When tetragonal HfNbO4 (P-42_1m) is calculated with PBEsol+DMFT, the γ_el is 33.618 mJ/(mol K²).
We ran r²SCAN on hexagonal Pd2AgAu3In3 (P-62m) and found that its ΔE_hull is 102 meV per atom, its cohesive energy is 3.41 eV atom⁻¹, its DOS at the Fermi level is 0.27 per eV per atom, its band-structure Sommerfeld coefficient γ_band is 5.76 mJ/(mol K²), its theoretical density is 12.78 g/cm³ and its formation energy per atom including spin-orbit coupling is -0.242 eV atom⁻¹.
We ran PBEsol+DMFT on monoclinic Co3Ag3Cu (Cm) and found that its γ_el is 159.95 mJ/(mol K²).
We ran r²SCAN on orthorhombic ScSbO4 (Cmmm) and found that its C_V at 50 K is 9.6 J/(mol K), its C_V at 100 K is 36.6 J/(mol K), its C_V at 200 K is 82.8 J/(mol K), its C_V at 298 K is 109.2 J/(mol K), its C_V at 600 K is 136.8 J/(mol K) and its C_V at 1000 K is 144.6 J/(mol K).
When CdS (Pmmn) is calculated with r²SCAN+rVV10, the phonon entropy S_ph(50 K) is 15.4 J/(mol K), the phonon entropy S_ph(100 K) is 32.2 J/(mol K), the phonon entropy S_ph(200 K) is 58.2 J/(mol K), the phonon entropy S_ph(298 K) is 76.0 J/(mol K), the phonon entropy S_ph(600 K) is 109.6 J/(mol K) and the phonon entropy S_ph(1000 K) is 134.8 J/(mol K). As measured, CdS (greenockite, P63mc) has a standard entropy of 70.3 J/(mol K).
When orthorhombic CdPt3O6 (Cmmm) is calculated with r²SCAN, the phonon entropy S_ph(50 K) is 13 J/(mol K), the phonon entropy S_ph(100 K) is 49 J/(mol K), the phonon entropy S_ph(200 K) is 123 J/(mol K), the phonon entropy S_ph(298 K) is 188 J/(mol K), the phonon entropy S_ph(600 K) is 334 J/(mol K) and the phonon entropy S_ph(1000 K) is 455 J/(mol K).
When monoclinic Co2Rh2Ir3 (C2/m) is calculated with r²SCAN, the ΔE_hull is 49 meV per atom, the cohesive energy is 5.93 eV atom⁻¹, the DOS at the Fermi level is 1.00 per eV per atom, the band-structure Sommerfeld coefficient γ_band is 16.52 mJ/(mol K²), the theoretical density is 16.16 g/cm³ and the formation energy per atom including spin-orbit coupling is 0.016 eV atom⁻¹.
When CsCl-type RuSi is calculated with PBEsol+DMFT, the γ_el is 0.602 mJ/(mol K²).